Computed values

Ag3AlP2 (Pm) by r²SCAN+rVV10 -> unit cell volume 1441 Å³, number of atoms in the cell 78, volume per atom 18.48 Å³
PtNiNb2 (P2/m) by r2SCAN -> unit cell volume (Z = 2) 121.8 Å³
lanthanum aluminum germanide (LaAlGe) (I41md) by PBE -> unit cell volume 283.8 Å³, number of formula units Z 4
WSiC2 (P3m1) by LAK -> unit cell volume 140.6 Å³, number of formula units Z 3